Computed values

compound & symmetry & case & theory & remark & result \\
\hline
Fe$_2$B & I4/mcm, tetragonal & +2.4% biaxial strain in the (001) plane, other dimensions held & DFT-PBEsol & - & energy relative to the unstrained structure 18.63 meV/atom; mean in-plane normal stress in the tension-positive convention 13.60 GPa \\
Pt & R-3m, rhombohedral & +2% biaxial strain in the (0001) plane & DFT-HSE06 & doubtful & energy relative to the unstrained structure 14.54 meV/atom \\
FrInO2 & I-42d & +2% uniaxial strain along [100] & DFT-PBEsol & - & energy relative to the unstrained structure 1.621 meV/atom; uniaxial stress (+ tensile, − compressive) 1.280 GPa \\
HfNiGe$_2$ & Pmn2$_1$, orthorhombic & -3% biaxial strain in the (100) plane & PET-OMAD-S (machine-learned potential) & - & energy relative to the unstrained structure 13.34 meV/atom; mean in-plane normal stress in the tension-positive convention -4.867 GPa \\
Ti3Pt & Pm-3n & -1% biaxial strain in the (111) plane & MEAM (force field) & - & energy relative to the unstrained structure 1.720 meV/atom; mean in-plane normal stress in the tension-positive convention -1.706 GPa \\
K$_2$Li$_2$SrP$_2$ & R-3m, rhombohedral & -1% biaxial strain in the (0001) plane & DFT-r2SCAN & - & energy relative to the unstrained structure 0.381 meV/atom; mean in-plane normal stress in the tension-positive convention -0.252 GPa \\
In2GaAs2Sb & P3m1 & +1.6% uniaxial strain along [0001] & r2SCAN+SOC & - & energy relative to the unstrained structure 2.203 meV/atom; uniaxial stress (+ tensile, − compressive) 1.534 GPa \\
Li$_6$UO$_6$ & R-3m, rhombohedral & +1% biaxial strain in the (0001) plane & DFT-r2SCAN & - & energy relative to the unstrained structure 1.335 meV/atom; mean in-plane normal stress in the tension-positive convention 1.848 GPa \\
Cd$_2$Zn$_3$SSe$_4$ & R3m, rhombohedral & -1.5% biaxial strain in the (11-20) plane & PET-OMat-S+D3(BJ) (machine-learned potential) & - & energy relative to the unstrained structure 3.416 meV/atom; mean in-plane normal stress in the tension-positive convention -1.494 GPa \\
Sn$_3$Ge$_2$Si & P3m1, trigonal & +0.75% biaxial strain in the (0001) plane & MACE-MPA-0 (machine-learned potential) & - & energy relative to the unstrained structure 0.801 meV/atom; mean in-plane normal stress in the tension-positive convention 0.586 GPa \\
In4AlP4As & Imm2 & +3% biaxial strain in the (010) plane & PET-OMAD-S (machine-learned potential) & - & energy relative to the unstrained structure 16.98 meV/atom; mean in-plane normal stress in the tension-positive convention 3.591 GPa \\
ordered Sn$_{0.75}$Ge$_{0.25}$O$_2$ & P-4m2, tetragonal & +1% biaxial strain in the (110) plane & DFT-PBEsol & - & energy relative to the unstrained structure 1.510 meV/atom; mean in-plane normal stress in the tension-positive convention 1.859 GPa \\